DFT results

crystal & space group & system & theory & remark & result \\
\hline
C10H11BrO3 & #9 & - & r²SCAN+rVV10 & - & formation energy relative to the convex hull 249 meV atom⁻¹; cohesion energy 4.74 eV/atom; density 1.85 g/cm^3 \\
SnSSe & Ima2 & - & rVV10 & doubtful & direction-averaged hole mass mh (harmonic mean) 0.522 mₑ \\
Fd-3m ZnRh2O4(110) on Fm-3m ZrO2(110) & - & - & r²SCAN+rVV10 with HSE06 band edges & - & valence-band offset (ZnRh2O4 minus ZrO2) 1.99 eV; conduction-band offset (ZnRh2O4 minus ZrO2) -0.0735 eV \\
Ga5Mg2 & #12 & - & r2SCAN meta-GGA & - & bare Drude plasma energy 8.51 eV; lowest bare plasma energy over all polarisations 8.31 eV; lowest plasmon frequency 13.53 eV; plasmonic figure of merit −ε′/ε″ at 633 nm 1.6; total solar absorptance of an opaque surface 13 %; visible light transmittance of a 10 nm film 9 % \\
Ag2B2Se3S(210) slab & #5 & Se termination above AgB2Se, from the bulk band edges & r2SCAN meta-GGA & - & VBM depth below vacuum 5.7 eV \\
Al2RuCa & #123 & - & SCAN & - & formation energy per atom -0.6 eV/atom \\
Bi2O2Te & I4/mmm & +3% uniaxial strain along [001] & DFT (PBEsol) & - & lowest Γ-point phonon frequency excluding acoustic modes (imaginary reported as negative) 47.00 cm⁻¹ \\
InSc2Y & #71 & - & r2SCAN meta-GGA & - & EFG Vzz (Y) -3.63 ×10²¹ V/m²; Y quadrupolar asymmetry parameter ηQ 0.78; EFG Vzz (Sc) 2.13 ×10²¹ V/m²; Sc quadrupolar asymmetry parameter ηQ 0.41; magnitude of CQ(Sc) 11.3 MHz; maximum scandium nuclear quadrupole resonance (NQR) frequency 2.39 MHz \\
Dy2SiO4Se & #57 & - & r2SCAN meta-GGA & - & electron occupation of the 4p subshell per selenium atom 4.8; centre of gravity of the occupied Se 4p states with respect to the top of the valence band -1.80 eV \\
Zn3Y & #62 & - & r2SCAN meta-GGA & - & bulk modulus 81 GPa \\
CaSeBr & #12 & - & r²SCAN+rVV10 & - & CBM effective mass 0.41 mₑ \\
Rh2RuY5 & #55 & - & r2SCAN meta-GGA & - & EFG Vzz (Ru) -10.1 ×10²¹ V/m²; Ru quadrupolar asymmetry parameter ηQ 0.37; magnitude of CQ(Ru) 113 MHz; maximum ruthenium nuclear quadrupole resonance (NQR) frequency 33.0 MHz; EFG Vzz (Rh) -3.81 ×10²¹ V/m²; Rh quadrupolar asymmetry parameter ηQ 0.17 \\
Na2BaCrO4 & I-42m & - & HSE06 hybrid DFT & - & theoretical energy gap 3.9 eV \\
Ga4AuPt3Sr2 & #115 & ε_biax = +2% in the (001) plane & MACE-MPA-0 (machine-learned potential) & - & strain energy per atom 2.660 meV atom⁻¹; average in-plane stress (tensile positive) 1.040 GPa \\
Bi2InGa & #160 & - & HSE06 hybrid DFT & - & N(E) within ~0.2 eV of EF 0.061 states/eV per atom \\
BaYPd2Al4 & Amm2 & - & PET-OMAD-S (machine-learned potential) & - & Hill shear modulus 34.69 GPa; Young's modulus (Voigt–Reuss–Hill average) 89.10 GPa; Poisson's ratio (Hill) 0.284; longitudinal sound velocity vl (polycrystalline) 4.616 km s⁻¹; aggregate shear-wave velocity VS 2.534 km s⁻¹; Debye temperature from elastic wave velocities 304.8 K \\
OsBr3Cl2 & #2 & - & r²SCAN+rVV10 & - & hole effective mass along [10−1] 0.78 mₑ; mh* (12° from b*) 7.5 mₑ; m*h (17° off [111]) 35 mₑ \\
MoTe2OF5 & P-1 & - & r²SCAN+rVV10 & - & cell volume per atom 19 Å³ per atom \\
IrRh2Zr3 & #65 & - & r2SCAN meta-GGA & - & volume-specific absorption cross-section σ_abs/V of a small sphere in H₂O (400–700 nm) 18 μm²/μm³; volume-specific absorption cross-section σ_abs/V of a small sphere in H₂O (700–1350 nm) 5.7 μm²/μm³ \\
SrSnV2O8 & P-3m1 & -4.5% biaxial strain in the (11-20) plane, other dimensions held & r2SCAN meta-GGA & - & lowest Γ-point phonon frequency excluding acoustic modes (imaginary reported as negative) -106.5 cm⁻¹; mean electronic dielectric constant ε∞ 3.563; static refractive index n(0) averaged over directions 1.888 \\
Hf2TiS6 & - & neutral S-on-Hf antisite in a sheet, 36-atom cell & DFT (PBEsol) & doubtful & VBM depth below vacuum 6.2 eV \\
AuPdMgSc & #216 & - & r2SCAN meta-GGA & metallic, and in good metals electrons carry most of the heat & B/G ratio 3.01; vl 4.24 km s⁻¹; transverse elastic wave velocity vt 2.03 km s⁻¹; mean acoustic wave velocity 2.29 km s⁻¹; TD 262 K; minimum lattice thermal conductivity κ_min 0.68 W/m·K \\
RhSn & P63/mmc & - & WC & - & lowest Γ-point phonon frequency excluding acoustic modes (imaginary reported as negative) 142.8 cm⁻¹ \\
terbium tetraboride & #127 & - & r2SCAN meta-GGA & - & elastic stiffness constant C11 466 GPa; elastic stiffness constant C12 75.7 GPa; elastic stiffness constant C13 34.6 GPa; elastic stiffness constant C33 458 GPa; elastic stiffness constant C44 118 GPa; elastic stiffness constant C66 142 GPa \\
rhombohedral yttrium oxide fluoride & - & vacancy-mediated O self-diffusion, 2+ charge state & CCSD(T) embedded in RPA+ & not checked against measurements & single-hop diffusion barrier at the shortest hop distance of 2.78 Å 0.92 eV \\
WPt5 & P-62m & - & optB88-vdW & - & cell volume per atom 16 Å³ per atom \\
CuIn2Se3I & Cm & - & r²SCAN+rVV10 shifted to the HSE06 gap & - & long-wavelength limit of the optical refractive index n∞ 2.66; high-frequency dielectric constant ε∞ 7.08; RI at 589 nm 2.98; long-wavelength refractive-index anisotropy 0.133; double refraction for 589 nm light 0.194; direct absorption onset at α = 1 μm⁻¹ 1.37 eV \\
ZnRuCl6 & C2/m & - & r²SCAN+rVV10 shifted to the HSE06 gap & - & principal refractive index at 589 nm approximately along b* 2.18; RI at 589 nm (vibration direction 55° from a) 2.39; refractive index n for 589 nm light polarised at 34° to the c axis 2.80 \\
Fm-3m TiN(100) on P63/mmc LiO(10-10) & - & - & r²SCAN+rVV10 & - & shortest interatomic distance across the interface 1.75 Å; interfacial dipole energy 0.197 eV \\
B2NAs & #115 & at 2.5 GPa & r2SCAN meta-GGA & - & cell volume per atom 9 Å³ per atom \\
La2IrGa2 & C2/m & - & r2SCAN meta-GGA & - & elastic stiffness constant C46 12.8 GPa \\
NaFe3S2O14H6 & #5 & neutral S vacancy (VS), S-rich & r²SCAN+U & - & ΔEf without atomic relaxation 14.82 eV; change in total magnetization 0.0 μB \\